Simulation summary

| formula | space group | system | theory | remark | result |
|---|---|---|---|---|---|
| Y2Mg7 | Cmcm | - | r2SCAN | - | calculated band gap 0.00 eV |
| monoclinic Pd3LiGe2O6 | C2/m, monoclinic | - | r²SCAN, for the best-conducting or the mean polarisation | above a zero of ε1 at 2.24 eV that is too damped to count | energy of the lowest plasmon for the best-conducting or the mean polarisation 3.05 eV |
| monoclinic GdO2H2Cl | P21/m, monoclinic | - | HSE06 | - | calculated band gap 6.37 eV |
| MgCd4O5 | I4/m | -1% biaxial strain in the (100) plane | PBEsol | without LO-TO splitting | top optical phonon 432 cm-1 |